According to HSE06 hybrid DFT, As(O) in non-crystalline O-Zr (33.3 at.% Zr, balance O) (remark: this method failed its lab check; a learned potential made the glass) has a SD of the (+1/0) level above EV over sites of 0.49 eV, a SD of the (0/-1) level above EV over sites of 0.68 eV and a SD of the (+1/-1) level above EV over sites of 0.57 eV.

At the HSE06 hybrid DFT level, F(O) in non-crystalline O-Hf-Si-N (18.2 at.% Hf, 18.2 at.% Si and 18.2 at.% N, balance O) (remark: this method failed its lab check in oxides; a learned potential made the glass) shows a SD of the (0/-1) level above EV over sites of 0.67 eV and a SD of the (+1/-1) level above EV over sites of 0.31 eV.

According to HSE06 hybrid DFT, Fe(Si) in non-crystalline O-Si-N (36.4 at.% Si and 18.2 at.% N, balance O) (remark: this method failed its lab check in oxides; a learned potential made the glass; HSE06 spreads holes too much in silica) has a SD of the (0/-1) level above EV over sites of 0.47 eV and a SD of the (-1/-2) level above EV over sites of 1.00 eV.

At the HSE06 hybrid DFT level, Ti(i) in non-crystalline O-W (25 at.% W, balance O) (remark: this method failed its lab check; a learned potential made the glass) shows a SD of the (+4/+3) level above EV over sites of 0.34 eV.

At the HSE06 hybrid DFT level, Te(Ta) in non-crystalline O-Ta (28.6 at.% Ta, balance O) (remark: this method failed its lab check; a learned potential made the glass) shows a SD of the (+1/0) level above EV over sites of 0.40 eV, a SD of the (0/-1) level above EV over sites of 0.29 eV and a SD of the (+1/-1) level above EV over sites of 0.29 eV.

According to HSE06 hybrid DFT, Ga(Al) in non-crystalline O-Al-Hf (25 at.% Al and 12.5 at.% Hf, balance O) (remark: this method failed its lab check; a learned potential made the glass) has a SD of the (0/-1) level above EV over sites of 0.29 eV, a SD of the (-1/-2) level above EV over sites of 0.54 eV and a SD of the (0/-2) level above EV over sites of 0.26 eV.

At the HSE06 hybrid DFT level, P(Ga) in non-crystalline O-Ga (40 at.% Ga, balance O) (remark: this method failed its lab check; a learned potential made the glass; only 2 of 6 sites gave a value) shows a SD of the (+2/+1) level above EV over sites of 0.30 eV and a SD of the (+1/0) level above EV over sites of 0.00 eV.

According to HSE06 hybrid DFT, Se(Si) in non-crystalline O-Si (33.3 at.% Si, balance O) (remark: this method failed its lab check; a learned potential made the glass; HSE06 spreads holes too much in silica) has a SD of the (+2/+1) level above EV over sites of 0.24 eV, a SD of the (+1/0) level above EV over sites of 0.21 eV and a SD of the (0/-1) level above EV over sites of 0.39 eV.

At the HSE06 hybrid DFT level, interstitial Na in amorphous Al2O3 (remark: this method failed its lab check; a learned potential made the glass; the carrier often lies away from the defect) shows a SD of the (+1/0) level above EV over sites of 0.24 eV.

At the HSE06 hybrid DFT level, Pb on Ga's site in amorphous InGaZnO4 (remark: this method failed its lab check; a learned potential made the glass) shows a SD of the (+1/0) level above EV over sites of 0.25 eV, a SD of the (0/-1) level above EV over sites of 0.19 eV and a SD of the (+1/-1) level above EV over sites of 0.19 eV.

According to HSE06 hybrid DFT, Se on O's site in amorphous In2O3 (remark: this method failed its lab check; a learned potential made the glass; often metastable) has a SD of the (+2/+1) level above EV over sites of 0.23 eV.

According to HSE06 hybrid DFT, Li(Hf) in non-crystalline O-Hf (33.3 at.% Hf, balance O) (remark: this method failed its lab check; a learned potential made the glass) has a SD of the (-1/-2) level above EV over sites of 0.16 eV, a SD of the (-2/-3) level above EV over sites of 0.20 eV and a SD of the (-1/-3) level above EV over sites of 0.12 eV.

According to HSE06 hybrid DFT, C(i) in non-crystalline O-Hf-Si (16.7 at.% Hf and 16.7 at.% Si, balance O) (remark: this method failed its lab check; a learned potential made the glass) has a SD of the (+3/+2) level above EV over sites of 0.48 eV, a SD of the (+2/+1) level above EV over sites of 0.70 eV, a SD of the (+1/0) level above EV over sites of 0.37 eV, a SD of the (0/-1) level above EV over sites of 0.39 eV, a SD of the (-1/-2) level above EV over sites of 0.32 eV and a SD of the (-2/-3) level above EV over sites of 0.72 eV.